DFT results

According to r2SCAN+rVV10, tetragonal TaPO2N2 in P4_322, No. 95 has a volumetric mass density of 7.47 g cm⁻³, an E_hull (compound itself excluded from the hull) of -9 meV per atom and an energy of cohesion of 6.36 eV/atom.
According to r2SCAN+U+rVV10, triclinic AgTiCl6 in P-1, No. 2 has a volumetric mass density of 3.13 g cm⁻³, an E_hull (compound itself excluded from the hull) of 22 meV per atom and a density of states at the Fermi energy of 0.09 per eV per atom.
According to r²SCAN, orthorhombic La2MnAs2Te in Pmmn, No. 59 has a volumetric mass density of 5.85 g cm⁻³, an energy of cohesion of 4.58 eV/atom and a density of states at the Fermi energy of 0.02 per eV per atom.
According to r2SCAN+rVV10, monoclinic CsIn5Te8 in C2/m, No. 12 has a volumetric mass density of 5.88 g cm⁻³, an E_hull (compound itself excluded from the hull) of 21 meV per atom and an energy of cohesion of 2.97 eV/atom.
At the PBE level, monoclinic CdMgZn3O5 in Cm, No. 8 shows a volumetric mass density of 5.238 g cm⁻³, a mean nearest-neighbour (NN) spacing of 2.014 Å, a cell length a of 11.07 Å, a cell parameter along the b axis of 3.327 Å, a c of 8.187 Å and a β (conventional cell) of 119.7 °.
At the r²SCAN level, tetragonal VMnOs4Ge2 in P4/mmm, No. 123 shows a volumetric mass density of 15.43 g cm⁻³, an E_hull (compound itself excluded from the hull) of 73 meV per atom, an energy of cohesion of 6.09 eV/atom and a density of states at the Fermi energy of 0.42 per eV per atom.
According to r2SCAN+U, monoclinic CdFeF4 in P2_1/c, No. 14 has a volumetric mass density of 4.97 g cm⁻³ and an E_hull (compound itself excluded from the hull) of 31 meV per atom.
At the r²SCAN level, NaSbS2 in P2/c shows a volumetric mass density of 3.64 g cm⁻³, an E_hull (compound itself excluded from the hull) of 56 meV per atom and an energy of cohesion of 3.13 eV/atom. Experiment gives NaSbS2 (β, NaCl type, high-temperature modification, Fm-3m) a density of 3.54 g/cm³ (directly measured, not X-ray density).
At the r2SCAN+U+rVV10 level, tetragonal Rb2NiCrCl6 in I4/mmm, No. 139 shows a volumetric mass density of 3.45 g cm⁻³ and an E_hull (compound itself excluded from the hull) of 50 meV per atom.
According to PBE, hexagonal Lu5In3 in P6_3/mcm, No. 193 has a volumetric mass density of 9.28 g cm⁻³, an E_hull (compound itself excluded from the hull) of 9 meV per atom, an energy of cohesion of 3.81 eV/atom and a density of states at the Fermi energy of 1.16 per eV per atom.
At the r²SCAN level, tetragonal La2TiO5 in I4mm, No. 107 shows a volumetric mass density of 5.78 g cm⁻³ and an energy of cohesion of 6.92 eV/atom. In experiments on La2TiO5 (Pnma), the density is 5500 kg/m³.
At the PBEsol level, 3C-silicon carbide (-2% [110] uniaxial strain) shows a volumetric mass density of 3.268 g cm⁻³, a mean nearest-neighbour (NN) spacing of 1.871 Å, a shortest C nearest-neighbour distance of 1.871 Å, a longest center-to-vertex distance in the C coordination polyhedron of 1.884 Å and a mean ε_trans of 0.307 %. Measurements on unstrained SiC (β (3C), F-43m) find a density of 3.21 g/cm³ (293 K).
At the r²SCAN level, monoclinic Cs4IrO4 in C2/m, No. 12 shows a volumetric mass density of 5.86 g cm⁻³, an E_hull (compound itself excluded from the hull) of -72 meV per atom and an energy of cohesion of 3.70 eV/atom.
At the r2SCAN+rVV10 level, orthorhombic Ba2BiInSe5 in Cmc2_1, No. 36 shows a volumetric mass density of 6.02 g cm⁻³, an E_hull (compound itself excluded from the hull) of -24 meV per atom and an energy of cohesion of 4.01 eV/atom. In experiments on it, the density is 6.049 g/cm³ (single crystal, 293 K, X-ray density, single-crystal X-ray diffraction).
At the PBEsol level, Ta2HfC3 in I4/mmm shows a volumetric mass density of 14.11 g cm⁻³, a mean nearest-neighbour (NN) spacing of 2.225 Å, a cell length a of 3.177 Å, a c of 13.45 Å and an average nearest-neighbor distance at the 6-coordinate Hf site of 2.254 Å.
According to r2SCAN+rVV10, monoclinic K2CrBr4 in C2/m, No. 12 has a volumetric mass density of 2.94 g cm⁻³, an E_hull (compound itself excluded from the hull) of 43 meV per atom and an energy of cohesion of 3.16 eV/atom.